Calculated properties

crystal; symmetry; experiment; method; result
InAl2As3; P3m1; -; DFT (PBEsol); "lowest optical-branch frequency at the BZ center (negative for an imaginary mode) 46.52 1/cm; average lattice thermal conductivity at 300 K 20.06 W/(m K); basal-plane (⊥ c) lattice thermal conductivity at T = 300 K 23.89 W/(m K); phonon thermal conductivity along the c-axis at 300 K 12.39 W/(m K); average κL at 300 K (isotopically pure) 20.08 W/(m K)"
PbCO3; R3m; PbCO3 (Pnma): band gap = 4.4 eV; hybrid DFT (HSE06); calculated band gap 4.8 eV
Tl2BrCl; Pmn21; -; an optimally tuned hybrid (PBE-based); "tuned short-range Hartree–Fock exchange fraction 36.8 %; spread of the Wannier function used for tuning 2.18 Å²"
elpasolite-type (NH4)2NaGaF6; -; -; DFT (r2SCAN); V/N 8 Å³ per atom
TiMoN; I41md; -; PW91; density of states N(E) averaged over approximately EF ± 0.2 eV 0.832 states/eV per atom
Mo2SbP; P-6m2; -; DFT (LDA); formation energy per atom -0.2 eV/atom
elpasolite Cs2NaScF6; -; -; DFT (PBEsol); "Voigt–Reuss–Hill shear modulus 21.12 GPa; polycrystalline Young's modulus (Hill) 53.80 GPa; elastic stiffness constant C11 63.28 GPa; elastic stiffness constant C12 27.83 GPa; elastic stiffness constant C44 23.74 GPa"
RuOCl3; P42/mnm; -; r2SCAN+rVV10; formation energy per atom -0.8 eV/atom